1. beta-Cs2SO4, substitutional cadmium impurity at the cesium site (Cd_Cs), growth environment most conducive to this defect, lattice site 4c (0.33, 0.25, 0.91): r²SCAN with HSE06 band edges defect formation energy E^f for a mid-gap Fermi level 1.65 eV
2. tetragonal Sc4SbTe3 in #139: r²SCAN+rVV10 reflectance at a wavelength of 450 nm 31 %, reflectance at a wavelength of 550 nm 26 %, reflectance at a wavelength of 633 nm 26 %, reflectance at a wavelength of 650 nm 26 %
3. orthorhombic FeSb in #51: r²SCAN+rVV10 Fermi-level density of states 0.47 per eV per atom
4. trigonal Ba3Fe2PtO9 in #164: r²SCAN+U magnetic moment 0.00 Bohr magnetons per atom
5. K6Ge2O7 in P21/c: r²SCAN shifted to the HSE06 gap refractive index nb at 589 nm 1.61, refractive index at 589 nm nearly normal to the ab plane 1.63, n(589 nm) at 8° from the a axis 1.63
6. monoclinic V2Mo6Al in #12: r2SCAN wavelength at the reflectance minimum 420 nm, dip reflectance 58 %
7. orthorhombic Sm2ThS5 in #62, at T = 600 K: r2SCAN heat-carrier mean free path (median) 17 nm, median phonon group velocity (heat-carrying modes) 2.3 km s⁻¹, median phonon scattering time for heat-carrying modes 6.5 ps
8. Bi2NiOsO8 in P-1: r²SCAN+U size of the spin moment per nickel atom with spin-orbit interaction included 1.58 μ_B
9. C12H6Cl4 in C2/c: r²SCAN+rVV10 m*_DOS (electrons) 4.0 m0, effective density of states for electrons at room temperature 2e+20 per cm³, gap to the next-higher conduction band 0.26 eV, effective mass (holes) 3.4 m0, valence band DOS mass 6.0 m0, valence band effective density of states Nv at room temperature 3.7e+20 per cm³
10. Ra3CaF8 in I4/mmm: r2SCAN minimum calcium–fluorine bond distance d_min 2.46 Å, minimum radium–fluorine bond distance d_min 2.73 Å
11. ZrTi2Pd in P4/mmm: EAM (force field) (remark: doubtful: it relaxed to a cell whose proportions differ from the given one's by over 8%) lowest zone-centre optic mode frequency (negative when imaginary) 129.7 cm-1
12. cubic pyrochlore Ca2Nb2O7, electrons: r²SCAN + SOC (S²σ/τ)_max at room temperature subject to abs(S) ≥ 100 μV/K 6.2 ×10¹⁰ W/(m K² s)
13. ZnSi(As1−xPx)2 (x = 0.1095) in #122, random alloy: r2SCAN mean nearest-neighbour Zn–As distance 2.45 Å, mean nearest-neighbour Zn–P distance 2.38 Å, mean nearest-neighbour Si–As distance 2.36 Å, mean nearest-neighbour Si–P distance 2.28 Å
14. rhombohedral NaCmTe2 in #166: r²SCAN+rVV10 mean atoms-in-molecules (AIM) charge on Na 0.86 e, Bader partial charge averaged over Cm sites 1.66 e, mean atoms-in-molecules (AIM) charge on Te -1.26 e
15. monoclinic Zn3TeO6 in #15: r2SCAN G-modulus 54.7 GPa, Young's modulus E 145 GPa, Poisson's ratio ν 0.32, ρ_calc 6.15 g/cc, B 134 GPa, universal elastic anisotropy (AU) 0.37
16. monoclinic Zn2Fe3VO8 in #12: r²SCAN+U C11 277 GPa, C12 132 GPa, C13 128 GPa, C22 298 GPa, C23 125 GPa, C33 319 GPa
17. Y3GaO6 (110) [Cmc21] with a Ta6S (001) [C2/c] overlayer: r²SCAN+rVV10 (remark: this method failed a lab check: work of separation) work of separation (WoS) 2.35 J/m^2
18. monoclinic KNbOBr4 in #5: r²SCAN+rVV10 electron m* (∥ c) 0.85 m0, electron effective mass along the b axis 7.4 m0, effective electron mass along a* 25 m0
19. trigonal Ba2Co2AlF11 in #145: r²SCAN+U electric field gradient (EFG) Vzz at aluminum nuclei 1.55 ×10²¹ V/m², asymmetry parameter η of the Al EFG tensor 0.75, size of the Al NMR quadrupolar coupling CQ 5.50 MHz, Al NQR frequency ν_NQR (highest line) 1.52 MHz
20. trigonal Ag2InAlO4 in #164, vacant silver site (Vac_Ag), μi fixed by the host's decomposition phases: r²SCAN with HSE06 band edges (remark: further charges may be stable) defect formation energy E^f for a mid-gap Fermi level 1.42 eV
21. tetragonal ZrMoP in #129: isotropic Eliashberg theory in PBEsol superconducting Tc within the isotropic approximation to Eliashberg theory 2.5 K
22. NiPt5 in Cmmm: r2SCAN √⟨u_a²⟩ of Ni at 298 K 0.078 Å, rms vibrational amplitude of Ni in the b direction at 298 K 0.078 Å, rms vibrational amplitude of nickel in the c direction at 298 K 0.082 Å, √⟨u_a²⟩ of Pt at 298 K 0.070 Å, rms vibrational amplitude of Pt in the b direction at 298 K 0.069 Å, rms vibrational amplitude of platinum in the c direction at 298 K 0.069 Å
23. triclinic Ca3WInAs5 in #2: r2SCAN ΔEf -0.81 eV/atom
24. Nb3V on amorphous Al2O3: r²SCAN with HSE06 band edges (remark: a learned potential made the glass; doubtful) Schottky barrier Φp 4.591 eV
25. orthorhombic Sc2Pd5Sn in #55: r2SCAN electric field gradient (EFG) Vzz at scandium nuclei -0.36 ×10²¹ V/m², asymmetry parameter η of the Sc EFG tensor 0.05, size of the Sc NMR quadrupolar coupling CQ 1.89 MHz, Sc NQR frequency ν_NQR (highest line) 0.406 MHz, electric field gradient (EFG) Vzz at tin nuclei 7.89 ×10²¹ V/m², asymmetry parameter η of the Sn EFG tensor 0.70
26. tetragonal Cs2KMnF6 in #139: r²SCAN+U hole effective mass along the c axis 2.4 m0
27. orthorhombic CaLaAgS3 in #63: r²SCAN shifted to the HSE06 gap optical absorption edge at 1 μm⁻¹ (direct transitions only) 3.03 eV, calculated absorption onset relative to the band gap 0.40 eV, optical absorption edge at 10 μm⁻¹ (direct transitions only) 3.67 eV, α_dir(589 nm) 0.00 per μm, ideal solar cell efficiency for a 0.5 μm thick absorber with direct absorption only 4.2 %
28. magnetoplumbite-type SrGa12O19, (10-10) facet, terminated by Sr (out of SrGa6O2) over O, half a layer of O, Ga6O2 (out of SrGa6O2) and 2 O: r2SCAN γ_surf 1.74 J/m^2
29. monoclinic C6H8N4S in #15: r²SCAN+rVV10 electron effective mass m* along a direction tilted 11° from the reciprocal axis a* 1.9 m0, electron effective mass along the b axis 4.5 m0, electron effective mass at 11° from the c axis 41 m0
30. rhombohedral La6UO12 in #148, at T = 600 K: r2SCAN κ_lat (a axis) 2.3 W m-1 K-1, κ_lat (b axis) 2.3 W m-1 K-1, c-axis lattice thermal conductivity 2.7 W m-1 K-1
31. cubic TiCoCuIn in #216: AM05 ΔEf -0.16 eV/atom
32. Rh2Si/AlGaN2 (0001) interface: r²SCAN with HSE06 band edges (remark: this method failed its lab check) Schottky barrier Φn 2.13 eV, Schottky barrier Φp 2.05 eV